As₄BeSi₂Zn (space group I-4), start: r²SCAN by G0W0's levels and their symmetry (from r²SCAN, with HSE06's spin-orbit coupling) -> margin of the class by G0W0 1.89 eV, inversion energy by G0W0 (negative if inverted) 1.89 eV
antimony arsenide (SbAs) (space group C2/m), start: HSE06 by G₀W₀@HSE06 with spin-orbit coupling -> margin of the class by G0W0 0.33 eV, inversion energy by G0W0 (negative if inverted) -0.33 eV, lasting inversion energy by G0W0 -0.33 eV